First-principles data

G0W0+BSE gives BaCN2 (space group R-3m, #166) (remark: doubtful: the k-points may have missed a band edge, or a crossing of bands) a lowest direct exciton binding energy of 1.319 eV.
HSE06+BSE predicts that argyrodite Li6PO5Br has a lowest direct exciton binding energy of 1.036 eV, an energy of the lowest optically active exciton of 6.007 eV and a refractive index at 589 nm including excitonic effects of 1.764.
HSE06+BSE predicts that CH3Cl (space group Cmc21, #36) has a lowest direct exciton binding energy of 2.753 eV, an energy of the lowest optically active exciton of 5.965 eV and a refractive index at 589 nm including excitonic effects of 1.660.
HSE06+BSE predicts that rubidium lithium fluoride (RbLi2F3) (space group Immm, #71) (lattice parameters set to KLi2F3 values) has a lowest direct exciton binding energy of 1.528 eV, an energy of the lowest optically active exciton of 8.368 eV and a refractive index at 589 nm including excitonic effects of 1.528.
HSE06+BSE predicts that cesium rubidium sulfide (CsRbS) (space group F-43m, #216) has a lowest direct exciton binding energy of 0.670 eV, an energy of the lowest optically active exciton of 2.719 eV and a refractive index at 589 nm including excitonic effects of 2.207.
HSE06+BSE predicts that wurtzite BeO (space group P63mc, #186) (-2.25% strain along the [0001] axis, no transverse cell relaxation) has a lowest direct exciton binding energy of 0.671 eV, an energy of the lowest optically active exciton of 9.028 eV and a refractive index at 589 nm including excitonic effects of 1.789. In experiments on unstrained BeO (hexagonal, P63mc), the refractive index is 1.72 (at 589 nm). In experiments on unstrained BeO (wurtzite, P63mc), the exciton binding energy is 175 meV.
HSE06+BSE predicts that AlAsO4 (space group P21, #4) (lattice parameters set to AlPO4 values) has a lowest direct exciton binding energy of 1.752 eV and a refractive index at 589 nm including excitonic effects of 1.612. As measured, unstrained AlAsO4 (trigonal, P3121) has a refractive index of 1.596 (at 589.6 nm).
HSE06+BSE predicts that Al2PSbO8 (space group Cmmm, #65) has a lowest direct exciton binding energy of 0.437 eV and a refractive index at 589 nm including excitonic effects of 1.861.
G0W0+BSE gives C4H12I4N2 (space group P-1, #2) (P = 3 GPa) a lowest direct exciton binding energy of 0.925 eV, an energy of the lowest optically active exciton of 2.881 eV and a refractive index at 589 nm including excitonic effects of 2.337.
HSE06+BSE gives β-cristobalite SiO2 (space group I-42d, #122) (under biaxial strain of +1.2% in the (100) plane) a lowest direct exciton binding energy of 1.341 eV and a refractive index at 589 nm including excitonic effects of 1.512. As measured, unstrained SiO2 (amorphous, fused quartz) has a refractive index of 1.46 (visible). As measured, unstrained SiO2 (α-quartz, P3121) has an exciton binding energy of 0.6 eV (single crystal, approximate, absorption edge minus first exciton peak).
HSE06+BSE predicts that gallium vanadium oxide (GaVO4) (space group Cmcm, #63) has a lowest direct exciton binding energy of 1.114 eV, an energy of the lowest optically active exciton of 3.745 eV and a refractive index at 589 nm including excitonic effects of 2.142.
G0W0+BSE predicts that Sr2BiSbO6 (space group R-3, #148) has a lowest direct exciton binding energy of 0.459 eV, an energy of the lowest optically active exciton of 3.670 eV and a refractive index at 589 nm including excitonic effects of 2.284.